According to HISS, CaZnSi in P-6m2 has a conventional cell volume (3 atoms) of 65.30 Å³.